Simulation summary

Within HSE06, RbMnSb (P4/nmm, #129) is found to have a high-frequency dielectric constant of 7.09, a refractive index n of 2.66, an optical anisotropy Δn of 0.482, a reflectance in the transparent region below the gap of 0.206 and an electronic polarizability of 14.9 Å³ per formula unit.
Within PBEsol, CoNi5 (Cmmm, #65) is found to have an electron-phonon coupling strength in the minority spin channel of 0.33 and a spin-resolved λtr for the minority channel of 0.37.
Within r2SCAN+rVV10, RbIn2NpI6 (R3) is found to have a magnitude of the Np spin magnetic moment with spin-orbit coupling of 3.72 μ_B and a total spin magnetization with SOC of 3.89 μB per formula unit.
Mn3Co4Ga (I4/mmm) was studied in r2SCAN, where its modulus of rigidity (G) equals 115 GPa and its modulus of elasticity in tension equals 290 GPa.
A (10-12) slab of DyCuPb (P63mc, #186) (top layer Cu, then Pb) was studied in r2SCAN, where its workfunction equals 3.71 eV.
Within r2SCAN, BaSrCa2O8 (C2/m, #12) is found to have an average bond length from Sr to its 8 closest atoms of 2.605 Å and an average bond length from Ba to its 8 closest atoms of 2.686 Å.
Within r2SCAN, vanadium monosulfide (P63mc, #186) (AFM ↑↓↑↓) is found to have a net spin moment of 0.00 μB per atom.
Within r2SCAN+U+rVV10, NaCaMnCl5 (C2/c, #15) is found to have an electron DOS effective mass of 0.79 mₑ, an effective density of states for electrons at T = 300 K of 1.8e+19 cm^-3, an energy offset of the next same-spin conduction band of 0.05 eV, a mh of 6.0 mₑ, a m*_DOS,h of 6.4 mₑ and a hole effective density of states (Nv) at 300 K of 4.1e+20 cm^-3.